Computed values

| Compound | Symmetry | System | Method | Remark | Result |
|---|---|---|---|---|---|
| non-crystalline aluminum silicon boron oxide (Si/(Al+Si+B) = 0.26, B/(Al+Si+B) = 0.05) | - | - | r²SCAN+rVV10 | a learned potential made the glass | electronic dielectric constant ε<sub>el</sub> 2.59; ε(0) 6.61 |
| actinium copper oxide (Ac<sub>2</sub>Cu<sub>2</sub>O<sub>5</sub>) | C2/m, monoclinic | - | r²SCAN+U | - | zz component of the Cu electric-field-gradient tensor in its principal axis system 4.68 ×10²¹ V/m²; asymmetry parameter of the electric field gradient at Cu 0.57; magnitude of C<sub>Q</sub>(Cu) 24.9 MHz; highest NQR transition frequency for Cu 13.1 MHz; zz component of the Ac electric-field-gradient tensor in its principal axis system -25.0 ×10²¹ V/m²; asymmetry parameter of the electric field gradient at Ac 0.32 |
| Mn<sub>3</sub>Te<sub>2</sub>Se<sub>4</sub> | P3m1, trigonal | - | r²SCAN+rVV10 | - | Fermi-level DOS including spin-orbit effects 0.34 per eV per atom |
| CoSc7Br12 | R-3 | holes | HSE06 + spin-orbit coupling | - | maximum S²σ/τ at 300 K 12 ×10¹⁰ W/(m K² s); maximum S²σ/τ at 600 K 13 ×10¹⁰ W/(m K² s); maximum S²σ/τ at 900 K 12 ×10¹⁰ W/(m K² s) |
| C (carbon) | Fd-3m, cubic | substitutional O paired with substitutional Mg | r2SCAN meta-GGA | - | E<sub>bind</sub> for Mg<sub>C</sub>[1+] + O<sub>C</sub>[1+] ⇌ (Mg<sub>C</sub>-O<sub>C</sub>)[2+] (energy cost of separating the pair) 4.03 eV; E<sub>bind</sub> for Mg<sub>C</sub>[0] + O<sub>C</sub>[1+] ⇌ (Mg<sub>C</sub>-O<sub>C</sub>)[1+] (energy cost of separating the pair) 4.98 eV; E<sub>bind</sub> for Mg<sub>C</sub>[0] + O<sub>C</sub>[0] ⇌ (Mg<sub>C</sub>-O<sub>C</sub>)[0] (energy cost of separating the pair) 5.55 eV; E<sub>bind</sub> for Mg<sub>C</sub>[1-] + O<sub>C</sub>[0] ⇌ (Mg<sub>C</sub>-O<sub>C</sub>)[1-] (energy cost of separating the pair) 5.47 eV; E<sub>bind</sub> for Mg<sub>C</sub>[2-] + O<sub>C</sub>[0] ⇌ (Mg<sub>C</sub>-O<sub>C</sub>)[2-] (energy cost of separating the pair) 4.52 eV |
| YAuS2 | R-3m | interstitial Y | HSE06 hybrid DFT | - | (3+/1+) level relative to the valence band maximum 0.97 eV; (3+/1+) level's depth below the conduction band minimum 1.79 eV |
| La<sub>2</sub>Ru<sub>2</sub>Al intermetallic | Cmce, orthorhombic | - | r2SCAN meta-GGA | - | plasma energy 2.87 eV; rms band velocity at the Fermi level 3.41 ×10⁵ m/s; ρ<sub>0</sub> × λ 22.7 ×10⁻¹⁶ Ω m²; smallest intraband plasma frequency 2.72 eV; largest principal value of ω<sub>p</sub> 3.00 eV; product of resistivity and electron mean free path along the most favourable axis 20.2 ×10⁻¹⁶ Ω m² |
| KCrO<sub>2</sub> (potassium chromite) | R-3m, rhombohedral | (10-14) slab, outermost layer O, subsurface KCr | r²SCAN+U | - | surface energy γ 0.69 J m-2 |